Computed values

Task: estimate the DFT-r2SCAN result for CaPdGa2Al4 (P4/mmm).
Answer: ΔHf -0.55 eV per atom

Q: What does DFT-r2SCAN give for Ca4SnTe5 (C2/m, no. 12)?
A: The ΔHf is -1.57 eV per atom.

Task: estimate the r2SCAN+rVV10 result for cotunnite-type BaBr2.
Answer: ΔHf -2.56 eV per atom
Measurements on BaBr2 (Pnma) find a formation enthalpy of -180.4 kcal/mol (298 K).

Q: What does DFT-PBEsol give for LaSbAs2O8 (I-4, no. 82)?
A: The ΔHf is -1.83 eV per atom.

Q: What does vdW-DF-cx give for Sc2CF2 (R-3m) (remark: doubtful: it includes the strain energy of another functional's geometry)?
A: The ΔHf is -2.64 eV per atom.

Task: estimate the DFT-r2SCAN result for TlOsO3 (P63/mmc, no. 194).
Answer: ΔHf -0.98 eV per atom

Q: What does DFT-r2SCAN give for CoRhP (Pnma, no. 62)?
A: The ΔHf is -0.58 eV per atom.

Q: What does DFT-r2SCAN give for KHg(BC3N3)(CN) (P21/c, no. 14)?
A: The ΔHf is 0.04 eV per atom.